Computed values

tetragonal Ga3Ir4MnY2 (No. 115) was studied in r2SCAN, where its Fermi-level density of states equals 0.36 per eV per atom.
Within r2SCAN, monoclinic In8Mg2Ca (No. 12) is found to have a Fermi-level density of states of 0.39 per eV per atom.
Within r2SCAN, Zr2PdSb3 (P-4m2) is found to have a Fermi-level density of states of 0.45 per eV per atom.
hexagonal Au3Ca7 (No. 186) was studied in r2SCAN, where its Fermi-level density of states equals 0.64 per eV per atom.
Within r2SCAN, rhombohedral Ni7Mg2Ca3 (No. 166) is found to have a Fermi-level density of states of 0.72 per eV per atom.
Within r2SCAN, monoclinic Pt3Fe (No. 12) is found to have a Fermi-level density of states of 0.82 per eV per atom.
Within r2SCAN, Sc3ZrAs4 (Cmmm) is found to have a Fermi-level density of states of 0.23 per eV per atom.
BaPt2P2 (P4/nmm) was studied in r2SCAN, where its Fermi-level density of states equals 0.51 per eV per atom.